NiTa2NbN4 (nickel tantalum niobium nitride) (Pnnm, orthorhombic), double counting: fixed, bands: r2scan, kelvin: 600
functional: r2SCAN+DMFT at 600 K with a fixed double counting
magnetic-ion character at the poorer band edge in DMFT, set to 0 if gapless or if a wide band determines the gap: 0.00 %

Pb2Be4S3Se3 (P3m1, trigonal)
functional: HSE
wavenumber of the lowest-lying optical phonon at the Brillouin zone centre (negative if imaginary): -31.88 cm^-1

KMgP3O9 (P-6c2, hexagonal)
functional: r2SCAN shifted to the HSE06 gap
long-wavelength refractive index: 1.54
electronic contribution to the dielectric constant: 2.37
n at 589 nm: 1.55
optical birefringence (λ → ∞): 0.024
589 nm birefringence: 0.025
Abbe value: 87

a-Si33.33O66.67 (at.%), Ge_Si defect
functional: HSE
remark: this method missed its lab check; a learned potential made the glass; HSE06 spreads holes too much in silica
standard deviation over sites of the vertical charge transition level above the VBM, charge +1 to 0: 0.34 eV
standard deviation over sites of the vertical charge transition level above the VBM, charge -1 to 0: 0.19 eV
standard deviation over sites of the vertical charge transition level above the VBM, charge -2 to -1: 0.54 eV

Mg-Ag-Zn compound Mg4AgZn3 (R-3m, rhombohedral)
functional: r²SCAN
volume per atom: 17.5 Å^3/atom

Na2ZnGe2Se6 (I4/mcm, tetragonal)
functional: PBE0
formation energy from the elements: -0.73 eV atom⁻¹

Rb3Cu2HgF9 (P-3m1)
functional: HSE
theoretical energy gap: 2.98 eV

paolovite (Pd2Sn), (001) surface, outermost layer Pd, subsurface Sn
functional: r²SCAN
work function Φ: 4.41 eV

ScCoSn (Pnma), (101) surface
functional: r²SCAN
work function Φ: 3.76 eV

GaAlNAs (R3m), +3.6% shear strain between [0001] and [11-20]
functional: GGA-PBEsol
electron-phonon coupling parameter: 0.384
300 K electron mean free path: 7.116 nm

tetragonal MnPt (001) contact on tetragonal BaTe3 (001)
functional: r2SCAN+rVV10 with HSE06 band edges
remark: this method failed a lab check: a barrier's change between two metals on one substrate
φBn: 0.37 eV
φBp: 1.01 eV

chalcopyrite CuAlTe2
functional: rev-vdW-DF2
volume per atom: 27.7 Å^3/atom